{"formula": "MgPt9In2", "sg": "P4/mmm", "xc": "r²SCAN", "density of states at the Fermi energy including spin-orbit interaction [per eV per atom]": 0.77}
{"formula": "Na2ThNpN4", "sg": "P2/m", "xc": "r²SCAN", "cohesive energy E_c [eV/atom]": 5.09, "volumetric mass density [g cm⁻³]": 7.60, "formation enthalpy with spin-orbit coupling [eV/atom]": -1.170}